Calculated properties

Al2Ga3P4Sb [C2]; r2SCAN; cell volume: 438.2 Å³; number of atoms in the cell: 20
2H-WSe2; MACE-MPA-0+D3(BJ) (machine-learned potential); cell volume (6 atoms): 123.6 Å³
Si5C [P2/m]; Tersoff (force field); unit cell volume: 193.6 Å³; number of atoms in the cell: 12
FeSr2H6 [Fm-3m]; SevenNet-l3i5 (machine-learned potential); unit cell volume (36 atoms): 414.2 Å³
CuTiB [Cmcm]; LDA; unit-cell volume: 124.0 Å³; number of atoms in the cell: 12
FeMn3Sr6O14 [Amm2]; r2SCAN+U; cell volume (Z = 2): 586.1 Å³; volume per atom: 12.21 Å³
GeSiN2O [P21]; PET-OMat-S (machine-learned potential); cell volume V (10 atoms): 131.7 Å³; volume per atom: 13.17 Å³
Nb3MoN6 [P21/m]; r2SCAN; unit cell volume (20 atoms): 196.8 Å³
Fe3NiO6 [Cmmm]; vdW-DF (remark: not the ground state; doubtful: the cell isn't fully relaxed); cell volume: 199.0 Å³; number of atoms in the cell: 20
YAg2CsCl6 [R-3]; rVV10; volume of the conventional unit cell (hexagonal axes): 980.3 Å³; number of atoms in the cell: 30; volume per atom: 32.68 Å³
TiS3 [P21/m]; PBEsol; unit-cell volume: 145.0 Å³; number of formula units Z: 2; volume per atom: 18.12 Å³
Mo2TiSi6 [C222]; r2SCAN+SOC; unit cell volume (Z = 2): 243.1 Å³